Simulation summary

compound & symmetry & theory & remark & result \\
\hline
hexagonal Sc$_{3}$Zr$_{3}$MnTe$_{2}$ & P$\bar{6}$2m & DFT-r2SCAN & - & DOS at the Fermi level 0.64 per eV per atom \\
HfTiO4 & P1 & r2SCAN shifted to the HSE06 gap & - & refractive index for 589 nm light polarised perpendicular to (010) 2.18; refractive index at 7° from [001] at a wavelength of 589 nm 2.29; RI at 589 nm (almost normal to the bc plane) 2.31 \\
marcasite LiO2 & Pnnm & DFT-r2SCAN & - & maximum magnetic moment on an individual atom 0.27 μ_B; spontaneous magnetization 0.00 T; ferromagnetic stabilization energy relative to the lowest competing magnetic order -19 meV per magnetic atom \\
Rb3NaPu2O9 & P-3m1 & DFT-r2SCAN & - & hull distance 48 meV atom⁻¹; crystal binding energy relative to isolated atoms 4.65 eV per atom; calculated density 6.29 g cm⁻³; ΔH$_{f}$ (incl. SOC) -2.366 eV per atom \\
tetragonal SrCo$_{2}$Ge$_{2}$ & I4/mmm & DFT-PBEsol & - & frequency of the lowest Γ-point optical mode (negative values denote imaginary frequencies) 143.6 cm^-1 \\
monoclinic TiV$_{6}$Mo$_{3}$ & P2$_{1}$/m & DFT-r2SCAN & - & first-neighbor distance r(V–Mo) 2.58 Å; shortest V–V distance 2.61 Å; first-neighbor distance r(Ti–V) 2.68 Å \\
Zr(SO4)2 & Pnma & DFT-r2SCAN & - & K/G 2.00; longitudinal acoustic velocity 6.15 km s⁻¹; transverse sound velocity 3.37 km s⁻¹; v$_{m}$ 3.76 km s⁻¹; characteristic Debye temperature Θ 492 K; theoretical minimum κ$_{L}$ 1.4 W m-1 K-1 \\
amorphous Si0.89Al0.06B0.05O0.369N1.051 & - & DFT-r2SCAN & a learned potential made the glass & static relative permittivity 7.409 \\